Calculated properties

- ordered Ti0.5Zr0.5S1.5Se0.5 [No. 8]: r²SCAN+D3(BJ) cell volume 259.6 Å³, number of atoms in the cell 12
- ordered PbZr0.5Ti0.5O3 [No. 99]: vdW-DF-C09 cell volume (10 atoms) 135.0 Å³
- LaTaNi2Ge2 [No. 164]: DFT-r2SCAN cell volume 105.8 Å³, number of formula units Z 1
- Heusler FeCo2Ge [No. 225]: DFT-r2SCAN cell volume 186.3 Å³, number of formula units Z 4
- AgS2TaO7 [No. 63]: r²SCAN+D3(BJ) cell volume (44 atoms) 595.8 Å³
- Pd5Ge [No. 155]: r²SCAN+SOC cell volume (hexagonal axes) 266.3 Å³, number of formula units Z 3
- Cu2HgSnSe3Te [Cm]: DFT-PBEsol cell volume 407.6 Å³, number of formula units Z 2
- Rb2S3 [No. 36]: DFT-PBE cell volume 620.2 Å³, number of formula units Z 4
- Al3Rh3Ni2PdZn3 [No. 44]: DFT-PBEsol cell volume (Z = 2) 306.6 Å³
- CaAg2In [No. 225]: TPSS cell volume 342.2 Å³, number of formula units Z 4, volume per atom 21.39 Å³
- CoNi2Ge [No. 123]: DFT-PBEsol cell volume (4 atoms) 43.62 Å³
- FeCr2S4 [No. 12]: DFT-HSE06 cell volume 187.9 Å³, number of atoms in the cell 14
- NaPb2LaI8 [No. 10]: r²SCAN+rVV10 cell volume 517.2 Å³, number of formula units Z 1
- O'3-NaNiO2: DFT-r2SCAN cell volume 78.16 Å³, number of atoms in the cell 8
- cubic RbMgF3: DFT-r2SCAN cell volume 67.11 Å³, number of formula units Z 1, volume per atom 13.42 Å³
- Tl4InBr5 [No. 87]: DFT-HSE06 cell volume (20 atoms) 768.2 Å³, volume per atom 38.41 Å³
- WPd4 [No. 87]: SevenNet-0 (machine-learned potential) cell volume 152.8 Å³, number of atoms in the cell 10
- CaRu2O5 [No. 55]: DFT-r2SCAN cell volume (32 atoms) 368.6 Å³
- RhIr3O8 [No. 10]: vdW-DF2 cell volume (Z = 1) 138.9 Å³
- Rb3OI [No. 221]: DFT-r2SCAN cell volume 174.1 Å³, number of atoms in the cell 5
- Bi2HgS4 [No. 227]: r²SCAN+D4 cell volume (56 atoms) 1505 Å³, volume per atom 26.87 Å³
- BaRhO3 [No. 221]: DFT-PBEsol cell volume 63.50 Å³, number of atoms in the cell 5
- PtGeSe [No. 29]: r²SCAN+rVV10 cell volume (12 atoms) 220.4 Å³, volume per atom 18.37 Å³
- CrTeBr [No. 59]: r²SCAN+rVV10 cell volume (6 atoms) 158.3 Å³